CdAu2GeS4 [#121]; HSE06; unit-cell volume (Z = 2): 362.6 Å³
Zr7CN8 [#2]; r2SCAN; unit cell volume (Z = 1): 217.8 Å³; volume per atom: 13.61 Å³
Ni12Ti [#139]; r2SCAN; conventional cell volume: 291.7 Å³; number of atoms in the cell: 26
TaCrO4 [#65]; PBE; unit cell volume (Z = 2): 133.1 Å³
BiAlZn2O6 [#146]; r2SCAN; cell volume V (hexagonal axes): 324.9 Å³; number of formula units Z: 3
Si2GeGa [#8]; LDA; unit-cell volume (8 atoms): 148.1 Å³
Cr3Si-type SnMo3; WC; unit-cell volume (8 atoms): 130.4 Å³
CoCaAgH6 [#216]; LDA; cell volume: 287.4 Å³; number of formula units Z: 4